* BiLiS2 (space group I41/amd, tetragonal): HSE06 calculated band gap 1.11 eV
* Cu4LaLi2 (space group I4/mmm, tetragonal): r2SCAN calculated band gap 0.00 eV
* Nb2Se (space group P4/nmm, tetragonal): vdW-DF-cx calculated band gap 0.00 eV
* B1 RbBr, under 2 GPa: GW (G₀W₀@PBE) calculated band gap 6.91 eV; vs experimental value: RbBr (rocksalt, Fm-3m) at ambient pressure: band gap = 7.4 eV